DFT results

Crystal; Space group; Method; Result
tetragonal Ca2YInO; P4/mmm, no. 123; r2SCAN; "electrons per atom (filled shells, O 2p) 5.2; band centre from the Fermi level (filled shells, O 2p) -5.65 eV"
CdSb-type ZnSb; -; r2SCAN; "electrons per atom (filled shells, Zn 3d) 10; band centre from the valence band top (filled shells, Zn 3d) -7.69 eV; electrons per atom (filled shells, Sb 5s) 1.8; band centre from the valence band top (filled shells, Sb 5s) -9.62 eV; electrons per atom (filled shells, Sb 5p) 4.0; band centre from the valence band top (filled shells, Sb 5p) -3.03 eV"
Th3AmO8; R-3m; r2SCAN; "electrons per atom (filled shells, Am 5f) 5.8; band centre from the valence band top (filled shells, Am 5f) -1.45 eV; electrons per atom (filled shells, O 2p) 4.7; band centre from the valence band top (filled shells, O 2p) -2.82 eV"
tetragonal NbNi3Zn2; P4/mmm, no. 123; r2SCAN; "electrons per atom (filled shells, Nb 4d) 4.4; band centre from the Fermi level (filled shells, Nb 4d) -2.54 eV; electrons per atom (filled shells, Ni 3d) 9.0; band centre from the Fermi level (filled shells, Ni 3d) -2.03 eV; electrons per atom (filled shells, Zn 3d) 10; band centre from the Fermi level (filled shells, Zn 3d) -7.49 eV"